## KSrSb (space group P4/nmm)
DFT (r2SCAN) results
net magnetic moment: 0.00 μB per formula unit

## Pb3ZnV2O9 (space group P-3m1)
DFT (r2SCAN) results
net magnetic moment: 0.00 μB per formula unit

## KSr₂LaTe₄ (space group P2₁/m)
r2SCAN+rVV10 results
net magnetic moment: 0.00 μB per formula unit

## Ba₇TiW₈O₃₂ (space group P1)
B3LYP results
remark: the magnetic order is undecided
net magnetic moment: 2.00 μB per formula unit

## Mn₂CrO₄ (space group Cc)
DFT (r2SCAN) results
net magnetic moment: 0.00 μB per formula unit

## cesium nonachlorodithallate(III) (space group P3̄m1)
r2SCAN+rVV10 results
net magnetic moment: 0.00 μB per formula unit

## HfZrCl₆ (space group P31m)
r2SCAN+rVV10 results
net magnetic moment: 0.00 μB per formula unit

## Na₂SnI₄ (space group C2/m)
DFT (r2SCAN) results
net magnetic moment: 0.00 μB per formula unit

## Co₇Ga₃ (space group C2/m)
DFT (r2SCAN) results
net magnetic moment: 10.79 μB per formula unit

## Rh2Se (space group Fm-3m)
DFT (r2SCAN) results
net magnetic moment: 0.00 μB per formula unit

## K₄MnPd₃F₁₂ (space group P1̄)
hybrid DFT (HSE06) results
net magnetic moment: 11.0 μB per formula unit

## BiSbCr₂O₆ (space group R3)
DFT-PBE results
remark: another spin order may be lower
net magnetic moment: 6.0 μB per formula unit

## bismuth chromite (space group R32)
DFT (r2SCAN) results
remark: another spin order may be lower
net magnetic moment: 3.0 μB per formula unit

## FeMo₅Co (space group Amm2)
DFT (r2SCAN) results
remark: another spin order may be lower
net magnetic moment: 5.17 μB per formula unit

## EuHAt (space group P4/nmm)
r2SCAN+rVV10 results
net magnetic moment: 7.00 μB per formula unit

## Mg₃Au₅ (space group Cmmm)
DFT (r2SCAN) results
net magnetic moment: 0.00 μB per formula unit

## AuHgIn (space group R3̄m)
DFT (r2SCAN) results
net magnetic moment: 0.00 μB per formula unit

## Li₂SrAs₂ (space group P4/mmm)
r2SCAN+rVV10 results
net magnetic moment: 0.00 μB per formula unit

## LiAg₂Sb (space group I4/mmm)
DFT (r2SCAN) results
net magnetic moment: 0.00 μB per formula unit

## Rb5ZnGeBr3 (space group P-62m)
DFT (r2SCAN) results
net magnetic moment: 0.00 μB per formula unit

## CaCd₂ZnTe₄ (space group I4̄)
r2SCAN+rVV10 results
net magnetic moment: 0.00 μB per formula unit

## DyCoSn (space group Pnma)
DFT (r2SCAN) results
remark: 4f moments left out
net magnetic moment: 0.00 μB per formula unit

## KB4N4 (space group R3m)
r2SCAN+rVV10 results
net magnetic moment: 0.00 μB per formula unit

## AgGe2Te3 (space group P-3m1)
r2SCAN+rVV10 results
net magnetic moment: 0.00 μB per formula unit